Computed values

Within TPSS, intermetallic Hf4RhZn (P4/mmm, #123) is found to have a cell volume (Z = 1) of 113.1 Å³. strontium vanadium oxide (SrV2O5) (Pmmn, #59) was studied in r²SCAN, where its unit cell volume (16 atoms) equals 212.6 Å³ and its volume per atom equals 13.29 Å³. La3AgGeS7 (P6_3, #173) was studied in r2SCANh, where its unit cell volume equals 559.9 Å³ and its number of formula units Z equals 2. ZnIn2S4 (P63mc) was studied in r2SCAN+rVV10, where its volume of the unit cell (Z = 2) equals 318.1 Å³ and its volume per atom equals 22.72 Å³. manganese diboride (P6/mmm, #191) was studied in LDA (remark: not the ground state), where its cell volume V equals 21.35 Å³ and its number of formula units Z equals 1. potassium tantalum oxide (Pm-3m, #221) was studied in PBEsol, where its cell volume (Z = 1) equals 63.29 Å³. Within PBE, calcium titanium nitride (CaTiN2) (R-3m, #166) is found to have a conventional cell volume (hexagonal axes) of 139.8 Å³ and a number of atoms in the cell of 12. AgCuCdGeS4 (I-4, #82) was studied in PBEsol, where its volume of the unit cell (16 atoms) equals 331.7 Å³. Within r2SCAN+rVV10, NaBaAgVSe4 (I-4, #82) is found to have a unit cell volume (Z = 2) of 430.1 Å³ and a volume per atom of 26.88 Å³. Mo2SSe3 (P-3m1, #164) was studied in r2SCAN+D3(BJ), where its volume of the unit cell equals 237.5 Å³ and its number of atoms in the cell equals 12. Within PET-OMat-S (machine-learned potential), IrRhPd (P-3m1) is found to have a unit-cell volume of 87.51 Å³, a number of atoms in the cell of 6 and a volume per atom of 14.59 Å³. Within WC, intermetallic Hf3Zn (Pm-3m, #221) is found to have a unit cell volume of 76.81 Å³ and a number of atoms in the cell of 4.